crystal	symmetry	functional	result
SrGeN	P4/nmm	r2SCAN	interband ε2 (3 eV) 5.3; interband ε2 (5 eV) 6.4
MgTi3N	Pm-3m	r2SCAN	interband ε2 (3 eV) 18; interband ε2 (5 eV) 5.7
YPd8Cu4	I4/mmm	r2SCAN	interband ε2 (0.5 eV) 61; interband ε2 (0.75 eV) 55; interband ε2 (1 eV) 34; interband ε2 (1.25 eV) 28; interband ε2 (1.5 eV) 25; interband ε2 (2 eV) 20
SrGaSi	P-6m2	r2SCAN	interband ε2 (0.5 eV) 0.00; interband ε2 (0.75 eV) 2.2; interband ε2 (1 eV) 22; interband ε2 (1.25 eV) 8.1; interband ε2 (1.5 eV) 4.2; interband ε2 (2 eV) 7.1
ErAuSn	P63mc	r2SCAN	interband ε2 (3 eV) 16; interband ε2 (5 eV) 7.6
La4Ir2Pd	C2/m	r2SCAN	interband ε2 (3 eV) 13; interband ε2 (5 eV) 7.7
YPdCu	C2/m	r2SCAN	interband ε2 (3 eV) 12; interband ε2 (5 eV) 6.1
YPdCuGe2	I-4m2	r2SCAN	interband ε2 (0.5 eV) 19; interband ε2 (0.75 eV) 21; interband ε2 (1 eV) 28; interband ε2 (1.25 eV) 16; interband ε2 (1.5 eV) 13; interband ε2 (2 eV) 14
HfTa2Se6	C2/m	r2SCAN+rVV10	interband ε2 (0.5 eV) 6.2; interband ε2 (0.75 eV) 6.0; interband ε2 (1 eV) 8.7; interband ε2 (1.25 eV) 15; interband ε2 (1.5 eV) 15; interband ε2 (2 eV) 8.9
La3Ir2Pt2Ge4	Immm	r2SCAN	interband ε2 (0.5 eV) 37; interband ε2 (0.75 eV) 28; interband ε2 (1 eV) 29; interband ε2 (1.25 eV) 21; interband ε2 (1.5 eV) 17; interband ε2 (2 eV) 13
Ho2PdGe6	Amm2	r2SCAN	interband ε2 (0.5 eV) 63; interband ε2 (0.75 eV) 54; interband ε2 (1 eV) 44; interband ε2 (1.25 eV) 34; interband ε2 (1.5 eV) 30; interband ε2 (2 eV) 22
Rh2InSn	P4/mmm	r2SCAN	interband ε2 (0.5 eV) 14; interband ε2 (0.75 eV) 20; interband ε2 (1 eV) 17; interband ε2 (1.25 eV) 14; interband ε2 (1.5 eV) 11; interband ε2 (2 eV) 17
MgPd4Te	Amm2	r2SCAN	interband ε2 (3 eV) 9.2; interband ε2 (5 eV) 5.7
Sc6SiAs2Te3	C2/m	r2SCAN	interband ε2 (3 eV) 10; interband ε2 (5 eV) 8.6
BaMg4Zn9	I4/mcm	r2SCAN	interband ε2 (0.5 eV) 135; interband ε2 (0.75 eV) 85; interband ε2 (1 eV) 56; interband ε2 (1.25 eV) 46; interband ε2 (1.5 eV) 41; interband ε2 (2 eV) 27
Y2RhAuIn4	Amm2	r2SCAN	interband ε2 (0.5 eV) 44; interband ε2 (0.75 eV) 31; interband ε2 (1 eV) 30; interband ε2 (1.25 eV) 24; interband ε2 (1.5 eV) 24; interband ε2 (2 eV) 20